Computed values

formula	symmetry	theory	unit cell volume [Å³]	number of atoms in the cell
Ba2CaBiO5	Cmc21	r2SCAN	628.6	36